Calculated properties

1. orthorhombic VSe$_5$ in Cmcm, orthorhombic: r2SCAN+rVV10 E$_f$ -0.4 eV atom⁻¹
2. Nb4GaC2P in P-6m2, (11-20) surface, 8.0 Å film: DFT (PBEsol) electronic density of states near the Fermi level (within about 0.2 eV) 0.646 states/eV per atom
3. amorphous Ge–Te–Se (50 at.% Ge, 23 at.% Te and 27 at.% Se): r2SCAN+rVV10 (remark: a learned potential made the glass) harmonic c$_V$ at 500 K 0.283 J/(g K), harmonic c$_V$ at 600 K 0.284 J/(g K)
4. Li2Ca3Cl8 in Cmce: r2SCAN+rVV10 principal component of the electric field gradient at the lithium site 0.058 ×10²¹ V/m², EFG asymmetry parameter η at the Li site 0.62, size of the Li NMR quadrupolar coupling C$_Q$ 0.056 MHz, highest nuclear quadrupole resonance frequency of lithium 0.030 MHz
5. isoferroplatinum (FePt$_3$), -1.6% biaxial strain in the (001) plane: PET-OMat-S (machine-learned potential) (remark: not the ground state) lowest optical-branch frequency at the BZ center (negative for an imaginary mode) 99.47 1/cm
6. NiPt6Cu in C2/m: r2SCAN meta-GGA average Bader volume of Ni 9.9 Å^3, average Bader volume of Pt 15.9 Å^3, average Bader volume of Cu 10.0 Å^3
7. CuAu-type LiBi: r2SCAN meta-GGA ε″ (interband, 3 eV) 1.1, ε″ (interband, 5 eV) 5.5
8. hexagonal Au$_5$In in P$\bar{6}$2m, hexagonal: DFT (PBEsol) (remark: without LO-TO splitting) top zone-centre optical mode 150 1/cm